Simulation summary

At the r²SCAN level, MnLaC2 (Amm2, orthorhombic) shows a logarithmic derivative of the magnetic moment with respect to volume of 0.83 and a B of 122 GPa.